Calculated properties

Calculations on WGeAs [C2/m] with a learned potential, harmonic, at constant volume, without any electrons' part, on a structure that the potential relaxed and DFT didn't yield a harmonic vibrational heat capacity at T = 298 K using a machine-learning force field (MLFF) of 69.6 J/(mol K). With PET-MAD, harmonic, at constant volume, on a structure that the potential relaxed and DFT didn't, we obtain for BaNiTe$_{3}$ [P2$_{1}$/m] a harmonic vibrational heat capacity at T = 298 K using a machine-learning force field (MLFF) of 121.0 J/(mol K). Calculations on RuNF$_{2}$ [P2$_{1}$/c] with PET-MAD, harmonic, at constant volume, on a structure that the potential relaxed and DFT didn't yield a harmonic vibrational heat capacity at T = 298 K using a machine-learning force field (MLFF) of 76.0 J/(mol K). With PET-MAD, harmonic, at constant volume, on a structure that the potential relaxed and DFT didn't, we obtain for Be$_{2}$GeON$_{2}$ [P$\bar{4}$m2] a harmonic vibrational heat capacity at T = 298 K using a machine-learning force field (MLFF) of 84.0 J/(mol K). Calculations on SrNbWO$_{6}$ [P4/nmm] with PET-MAD, harmonic, at constant volume, on a structure that the potential relaxed and DFT didn't yield a harmonic vibrational heat capacity at T = 298 K using a machine-learning force field (MLFF) of 180.0 J/(mol K). Calculations on Ni2Mn3O8 [Pmn21] with a learned potential, harmonic, at constant volume, on a structure that the potential relaxed and DFT didn't yield a harmonic vibrational heat capacity at T = 298 K using a machine-learning force field (MLFF) of 231 J/(mol K). With PET-MAD, harmonic, at constant volume, on a structure that the potential relaxed and DFT didn't, we obtain for YTi$_{3}$N$_{5}$ [Cmcm] a harmonic vibrational heat capacity at T = 298 K using a machine-learning force field (MLFF) of 165.6 J/(mol K). Calculations on Sc$_{3}$Sn$_{4}$B [P2/c] with PET-MAD, harmonic, at constant volume, on a structure that the potential relaxed and DFT didn't yield a harmonic vibrational heat capacity at T = 298 K using a machine-learning force field (MLFF) of 181.6 J/(mol K). With a learned potential, harmonic, at constant volume, without any electrons' part, on a structure that the potential relaxed and DFT didn't, we obtain for Nb5B3 [Amm2] a harmonic vibrational heat capacity at T = 298 K using a machine-learning force field (MLFF) of 158.4 J/(mol K). Calculations on Y$_{11}$Ga$_{20}$CrO$_{48}$ [C2] with a learned potential, harmonic, at constant volume, without any electrons' part, on a structure that the potential relaxed and DFT didn't yield a harmonic vibrational heat capacity at T = 298 K using a machine-learning force field (MLFF) of 1488 J/(mol K). With PET-OMat, harmonic, at constant volume, on a structure that the potential relaxed and DFT didn't, we obtain for PmScSiO$_{5}$ [P$\bar{1}$] a harmonic vibrational heat capacity at T = 298 K using a machine-learning force field (MLFF) of 145.6 J/(mol K). With a learned potential, harmonic, at constant volume, without any electrons' part, on a structure that the potential relaxed and DFT didn't, we obtain for ZnGa$_{4}$ [I4/mmm] a harmonic vibrational heat capacity at T = 298 K using a machine-learning force field (MLFF) of 121.5 J/(mol K). Calculations on ZnNbF$_{6}$ [Pnma] with PET-OMat, harmonic, at constant volume, on a structure that the potential relaxed and DFT didn't yield a harmonic vibrational heat capacity at T = 298 K using a machine-learning force field (MLFF) of 171.2 J/(mol K). Calculations on KGdFe$_{2}$Ti$_{4}$O$_{12}$ [P4$_{2}$mc] with a learned potential, harmonic, at constant volume, without any electrons' part, on a structure that the potential relaxed and DFT didn't yield a harmonic vibrational heat capacity at T = 298 K using a machine-learning force field (MLFF) of 386 J/(mol K). With a learned potential, harmonic, at constant volume, on a structure that the potential relaxed and DFT didn't, we obtain for Tl2In4SnSe8 [P4] a harmonic vibrational heat capacity at T = 298 K using a machine-learning force field (MLFF) of 362 J/(mol K). Calculations on Ba$_{3}$Pt$_{7}$B$_{2}$ [R$\bar{3}$m] with a learned potential, harmonic, at constant volume, without any electrons' part, on a structure that the potential relaxed and DFT didn't yield a harmonic vibrational heat capacity at T = 298 K using a machine-learning force field (MLFF) of 276 J/(mol K).